Computed values

With r²SCAN, for one domain at 0 K, we obtain for lithium strontium phosphate (LiSrPO4) (P31c) a magnitude of the longitudinal piezoelectric coefficient d33 along c of 0.3 pC/N.